DFT results

With HSE, we obtain for the lanthanum cobalt indium sulfide La3CoInS7 (space group P63, No. 173) (NSP calculation) (remark: doubtful: it includes the strain energy of another functional's geometry) an energy relative to the ferromagnetic start of 816.3 meV per Co atom.
With MS-PBEl, we obtain for CoAl6 intermetallic (space group R-3m, No. 166) ((11-20)-layered antiferromagnetic order) (remark: doubtful: it includes the strain energy of another functional's geometry) an energy relative to the ferromagnetic start of -4.67 meV per Co atom.